When Mo₂Ru₃Ni (P6̄m2) (+6.75% shear strain between [11-20] and [1-100]) is calculated with HISS, the net spin moment is 0.22 μB/atom.